Within DFT-HSE06, V_Si in CaGeSiO₅ [C2/c, monoclinic] (remark: further charges may be stable) is found to have a (2+/3+) charge transition level above the VBM of 0.11 eV, a (2+/3+) charge transition level below the CBM of 5.61 eV, a (1+/2+) charge transition level above the VBM of 1.93 eV, a (1+/2+) charge transition level below the CBM of 3.79 eV, a (2−/1+) charge transition level above the VBM of 2.41 eV and a (2−/1+) charge transition level below the CBM of 3.32 eV.
Within DD-RSH-CAM, C on O's site in Ag10Si4O13 [P-1] (site 2i at 0.18 0.12 0.22) is found to have a (0/1+) charge transition level above the VBM of 0.88 eV, a (0/1+) charge transition level below the CBM of 1.74 eV, a (1−/0) charge transition level above the VBM of 2.06 eV and a (1−/0) charge transition level below the CBM of 0.55 eV.
Within DFT-r2SCAN, the (Sr_Hf + W_Hf) complex in m-hafnia is found to have a (1−/0) charge transition level above the VBM of 2.73 eV, a (2−/1−) charge transition level above the VBM of 3.32 eV and a (3−/2−) charge transition level above the VBM of 4.74 eV.
Hᵢ in magnesium heptaboride [Imma, orthorhombic] was studied in r2SCAN with HSE06 band edges, where its (1−/1+) charge transition level above the VBM equals 2.02 eV and its (1−/1+) charge transition level below the CBM equals 0.13 eV.
Zn vacancy in Zn4SeS3 [R3m] (site 3a at 0 0 0) was studied in r2SCAN with HSE06 band edges, where its (0/2+) charge transition level above the VBM equals 0.11 eV, its (0/2+) charge transition level below the CBM equals 2.61 eV, its (1−/0) charge transition level above the VBM equals 0.58 eV, its (1−/0) charge transition level below the CBM equals 2.14 eV, its (2−/1−) charge transition level above the VBM equals 0.87 eV and its (2−/1−) charge transition level below the CBM equals 1.85 eV.
Cr_Sc in Ba₂ScO₃F [I4mm, tetragonal] was studied in r2SCAN with HSE06 band edges, where its (2+/3+) charge transition level above the VBM equals 0.84 eV, its (2+/3+) charge transition level below the CBM equals 4.20 eV, its (1+/2+) charge transition level above the VBM equals 1.49 eV, its (1+/2+) charge transition level below the CBM equals 3.54 eV, its (0/1+) charge transition level above the VBM equals 2.10 eV and its (0/1+) charge transition level below the CBM equals 2.94 eV.
Within DFT-HSE06, Liᵢ in smithsonite (zinc carbonate) [R3̄c, rhombohedral] (remark: further charges may be stable) is found to have a (0/1+) charge transition level above the VBM of 4.64 eV and a (0/1+) charge transition level below the CBM of 1.19 eV.
Within r2SCAN with HSE06 band edges, Sb_Te in Ag₆W₃O₈(TeO₃)₄ [C2/c, monoclinic] (at (0.23, 0.37, 0.65), Wyckoff 8f) (remark: further charges may be stable) is found to have a (1−/0) charge transition level above the VBM of 0.92 eV and a (1−/0) charge transition level below the CBM of 2.97 eV.
Within DFT-HSE06, N on O's site in tetragonal zircon BiVO4 [I41/amd] is found to have a (0/1+) charge transition level above the VBM of 0.74 eV, a (0/1+) charge transition level below the CBM of 3.00 eV, a (1−/0) charge transition level above the VBM of 1.21 eV and a (1−/0) charge transition level below the CBM of 2.53 eV.
V_Ag in AgZn₃GaS₅ [P1, triclinic] (1a site at (0.5, 0.13, 0.4)) was studied in r2SCAN with HSE06 band edges (remark: further charges may be stable), where its (1−/0) charge transition level above the VBM equals 0.32 eV and its (1−/0) charge transition level below the CBM equals 2.53 eV.
Within PBE0, Zr_Si in α-quartz silicon dioxide [P3₂21, trigonal] is found to have a (1−/0) charge transition level above the VBM of 7.90 eV.
Within r2SCAN with HSE06 band edges, Ni_Co in 2H delafossite silver cobalt oxide is found to have a (0/1+) charge transition level above the VBM of 1.34 eV, a (0/1+) charge transition level below the CBM of 1.43 eV, a (1−/0) charge transition level above the VBM of 1.77 eV and a (1−/0) charge transition level below the CBM of 0.99 eV.
Holes trapped by the film itself in amorphous ZrO2 (mean over sites) was studied in DFT-r2SCAN (remark: the same calculation in HSE06 failed its lab check; a learned potential made the glass), where its (1+/2+) charge transition level above the VBM equals 0.71 eV, its (0/1+) charge transition level above the VBM equals 0.29 eV and its (0/2+) charge transition level above the VBM equals 0.50 eV.
La_Ca in cubic dicalcium germanide was studied in DFT-HSE06, where its (0/1+) charge transition level above the VBM equals 1.01 eV and its (0/1+) charge transition level below the CBM equals 0.02 eV.
Interstitial H in Na3AsS3 [P213] was studied in DFT-HSE06, where its (0/1+) charge transition level above the VBM equals 1.78 eV, its (0/1+) charge transition level below the CBM equals 1.65 eV, its (1−/0) charge transition level above the VBM equals 1.98 eV and its (1−/0) charge transition level below the CBM equals 1.45 eV.
Within r2SCAN with HSE06 band edges, Bi_Pb in Pb₂B₂O₅ [P1, triclinic] (1a site at (0.75, 0.49, 0.17)) (remark: further charges may be stable) is found to have a (0/1+) charge transition level above the VBM of 2.91 eV, a (0/1+) charge transition level below the CBM of 0.85 eV, a (1−/0) charge transition level above the VBM of 2.93 eV and a (1−/0) charge transition level below the CBM of 0.84 eV.
Within r2SCAN with HSE06 band edges, V_Te in YAlTeO₆ [P3̄1c, trigonal] is found to have a (0/1+) charge transition level above the VBM of 2.30 eV, a (0/1+) charge transition level below the CBM of 3.34 eV, a (1−/0) charge transition level above the VBM of 2.42 eV, a (1−/0) charge transition level below the CBM of 3.22 eV, a (2−/1−) charge transition level above the VBM of 3.02 eV and a (2−/1−) charge transition level below the CBM of 2.61 eV.
Sb_Te in zinc-blende ZnTe was studied in DFT-HSE06, where its (1−/0) charge transition level above the VBM equals 0.48 eV and its (1−/0) charge transition level below the CBM equals 1.84 eV.
Si_Sb in Ag₃SbSe₄ [Pmn2₁, orthorhombic] was studied in r2SCAN+rVV10 with HSE06 band edges, where its (1−/0) charge transition level above the VBM equals 0.05 eV and its (1−/0) charge transition level below the CBM equals 0.83 eV.
Hᵢ in K₂AgAs₃Se₆ [P2₁/c, monoclinic] was studied in r2SCAN+rVV10 with HSE06 band edges, where its (1−/1+) charge transition level above the VBM equals 0.90 eV and its (1−/1+) charge transition level below the CBM equals 1.24 eV.
Within DFT-HSE06, Geᵢ in magnesium metagermanate ilmenite (remark: further charges may be stable) is found to have a (0/1+) charge transition level above the VBM of 4.02 eV and a (0/1+) charge transition level below the CBM of 1.91 eV.
F on S's site in Hg2CdZnS4 [I-42m] was studied in DFT-HSE06, where its (0/1+) charge transition level above the VBM equals 1.37 eV and its (0/1+) charge transition level below the CBM equals 0.00 eV.
Within DD-RSH-CAM, V_As in ordered MgSiAs₀.₅P₁.₅ [C2, monoclinic] is found to have a (1−/0) charge transition level above the VBM of 1.37 eV and a (1−/0) charge transition level below the CBM of 0.72 eV.
N_Ga in ordered Ga₀.₂₅Al₀.₇₅N [Cm, monoclinic] was studied in r2SCAN with HSE06 band edges, where its (2−/1−) charge transition level above the VBM equals 3.59 eV, its (2−/1−) charge transition level below the CBM equals 1.30 eV, its (3−/2−) charge transition level above the VBM equals 4.00 eV and its (3−/2−) charge transition level below the CBM equals 0.89 eV.